DFT results

Cd4SeTe3 (Pm, No. 6)
functional: PBEsol
volume of the unit cell: 260.7 Å³
number of formula units Z: 1

wurtzite cadmium(II) selenide (P63mc, No. 186)
functional: bond-order (force field)
volume of the unit cell: 110.5 Å³
number of atoms in the cell: 4

BaO2Pd (Cmcm, No. 63)
functional: r2SCAN
volume of the unit cell (16 atoms): 277.6 Å³
volume per atom: 17.35 Å³

InPu2Br6 (P-31m)
functional: r2SCAN+U
volume of the unit cell: 352.3 Å³
number of formula units Z: 1

AsIn2P (P-4m2, No. 115)
functional: GFN1-xTB (tight binding)
volume of the unit cell: 109.0 Å³
number of formula units Z: 1

orthorhombic gadolinium manganite
functional: PBEsol
remark: not the ground state
volume of the unit cell (20 atoms): 221.7 Å³

CsITe3 (P-1, No. 2)
functional: r2SCAN
volume of the unit cell (Z = 16): 3874 Å³
volume per atom: 48.43 Å³

AuClFrI2 (I4/mmm, No. 139)
functional: HSE06
volume of the unit cell: 831.0 Å³
number of atoms in the cell: 20